Zr3Rh2 (space group P4/mmm) was studied in r2SCAN, where its states at the Fermi level per eV per atom of its element (Zr 4d) equals 0.77 and its states at the Fermi level per eV per atom of its element (Rh 4d) equals 0.50.

GaPd14Rh (space group Amm2) was studied in r2SCAN, where its site moments (Rh) equals 1.04 μB.

Within HSE06, a native Ti interstitial (Ti_{i}) in brookite TiO2 is found to have a transition level above valence band (+4/+3) of 3.34 eV, a transition level below conduction band (+4/+3) of 0.53 eV and a transition level below conduction band (+3/+2) of 0.24 eV.

Within r2SCAN, Sr3Au3Ga8 (space group C2/m) is found to have an absorption of a small sphere in water (400 to 700 nm) of 16 μm²/μm³ and an absorption of a small sphere in water (700 to 1350 nm) of 3.7 μm²/μm³.

Within r2SCAN, ZnPt6V (space group P4/mmm) is found to have a states at Fermi level with spin-orbit coupling of 0.80 per eV per atom and a cohesive energy with spin-orbit coupling of 5.10 eV/atom.

Within HSE06 with spin–orbit coupling, the junction between GaSb and In0.5625Al0.4375As0.5625Sb0.4375 grown on GaSb(001) is found to have an electron barrier from the first layer into the second of -0.189 eV, a hole barrier from the first layer into the second of 0.496 eV, a calculated first layer's gap of 0.589 eV and a calculated second layer's gap of 0.896 eV.

The silicon 2p core state in thortveitite-type Sc2Si2O7 (reference: silicon, in space group 227) was studied in r2SCAN, where its binding energy from the valence band top equals 99.29 eV, its binding energy shift equals 0.50 eV, its initial state part of the shift equals -1.67 eV and its screening part of the shift equals 2.16 eV.

Within r2SCAN, Ge2B2O5 (space group P1) is found to have a largest Pockels coefficient of 2.28 pm/V, a largest n3r of 15.9 pm/V and a largest n3r over the permittivity along the field of 1.36 pm/V.

Within HSE06, K2CuVSe2S2 (space group P-1) is found to have a calculated least direct gap of 2.13 eV.

C15H9NO4 (space group P-1) was studied in r2SCAN+rVV10 shifted to the HSE06 gap, where its calculated onset above band gap equals 0.04 eV, its onset of direct absorption at 10 per μm equals 2.42 eV, its direct absorption at 589 nm equals 0.00 per μm and its efficiency of an ideal solar cell 0.5 μm thick by direct absorption equals 14.8 %.

Fr3KPo2 (space group P-4m2) was studied in HSE06, where its calculated least direct gap equals 1.79 eV, its calculated band gap with spin-orbit coupling equals 1.25 eV and its calculated least direct gap with spin-orbit coupling equals 1.27 eV.

Within r2SCAN, Al7Pd2Mg3 (space group R-3m) is found to have a permittivity at 633 nm (ε1) of -14 and a permittivity at 633 nm (ε2) of 29.

Within r2SCAN+rVV10, Li3TaS4 (space group P-43m) is found to have a distance to the next valence band of 0.00 eV.

Within r2SCAN+rVV10, In2Ir3CoZr2 (space group C222) (+3% biaxial (010) strain at constant perpendicular cell length) is found to have a density of states within about 0.2 eV of the Fermi level of 0.350 states/eV per atom, an energy relative to the unstrained cell of 37.85 meV/atom and a mean in-plane stress, positive in tension of 11.28 GPa.

GaGeF5 (space group Immm) was studied in r2SCAN, where its energy above hull equals 119 meV/atom, its cohesive energy equals 4.06 eV/atom and its density equals 3.98 g/cm³.

Within LDA, substitutional In on the Mg site (In_{Mg}) in Rh2MgSi (space group P4/mmm) (1 in every 8 substituted) is found to have a density of states within about 0.4 eV of the Fermi level of 0.311 states/eV per atom.